According to AM05, lacunar spinel Mo4AlS8 (#216) has a volume of the conventional unit cell (Z = 4) of 904.9 Å³.
At the MACE-MPA-0 (machine-learned potential) level, intermetallic Ti2TaAl (#123) shows a volume of the conventional unit cell (4 atoms) of 67.91 Å³.
According to HSE06, luzonite-type In3GaAs4 (P-43m) has a volume of the conventional unit cell (8 atoms) of 215.9 Å³.
According to r2SCAN, intermetallic Pd2Ga (#140) has a volume of the conventional unit cell (Z = 4) of 180.0 Å³.
According to HSEsol, Cu2SiSe3 (#9) has a volume of the conventional unit cell (24 atoms) of 487.2 Å³.
At the PBE level, InAl2N3 (P3m1) shows a volume of the conventional unit cell (Z = 1) of 74.22 Å³ and a volume per atom of 12.37 Å³.
At the r2SCAN level, TlCoRhO4 (thallium cobalt rhodium oxide) (#59) shows a volume of the conventional unit cell (28 atoms) of 380.5 Å³.
At the PBEsol level, RhCu (Pm-3m) shows a volume of the conventional unit cell (2 atoms) of 25.19 Å³.
At the r2SCAN level, intermetallic Sc2AuZn16 (#160) shows a volume of the conventional unit cell (hexagonal axes, Z = 3) of 857.9 Å³.
At the PBEsol level, intermetallic LuZrCo4 (#216) shows a volume of the conventional unit cell (Z = 4) of 320.9 Å³.
According to r2SCAN, B2 ScCu has a volume of the conventional unit cell of 33.90 Å³ and a number of atoms in the cell of 2.
At the HSE06 level, TlAt (Fm-3m) shows a volume of the conventional unit cell (8 atoms) of 374.8 Å³.
According to PBEsol, Rb2Li2ZrS4 (rubidium lithium zirconium sulfide) (#1) has a volume of the conventional unit cell of 468.6 Å³ and a number of atoms in the cell of 18.
According to r2SCAN+rVV10, NbI4 (niobium iodide) (#36) has a volume of the conventional unit cell (40 atoms) of 1457 Å³.
At the PBEsol level, Hf3ZrTa4Nb8 (Pm-3m) shows a volume of the conventional unit cell of 296.0 Å³, a number of atoms in the cell of 16 and a volume per atom of 18.50 Å³.
At the HISS+SOC level, intermetallic Ca2Pt2Zn (#71) shows a volume of the conventional unit cell of 210.4 Å³ and a number of atoms in the cell of 10.
According to vdW-DF3-opt2, Nb3C2 (niobium carbide) (#164) has a volume of the conventional unit cell (5 atoms) of 64.69 Å³.
According to PBEsol, HfGeSi2O8 (#71) has a volume of the conventional unit cell of 226.4 Å³ and a number of formula units Z of 2.
At the PBEsol level, ZrCoAs (zirconium cobalt arsenide) (#216) shows a volume of the conventional unit cell (12 atoms) of 192.0 Å³.
According to r2SCAN, diamond cubic Si has a volume of the conventional unit cell (8 atoms) of 161.0 Å³ and a volume per atom of 20.12 Å³.
According to MACE-MPA-0 (machine-learned potential), NaB2NbO6 (#148) has a volume of the conventional unit cell (hexagonal axes) of 349.9 Å³, a number of formula units Z of 3 and a volume per atom of 11.66 Å³.
At the r2SCAN+rVV10 level, Cu2Te (copper telluride) (#225) shows a volume of the conventional unit cell of 225.2 Å³, a number of formula units Z of 4 and a volume per atom of 18.77 Å³.
At the PBEsol level, intermetallic PtIn2 (#140) shows a volume of the conventional unit cell (12 atoms) of 241.3 Å³.
At the r2SCAN level, Rb3TbCl6 (rubidium terbium chloride) (#146) shows a volume of the conventional unit cell (hexagonal axes, 30 atoms) of 1079 Å³.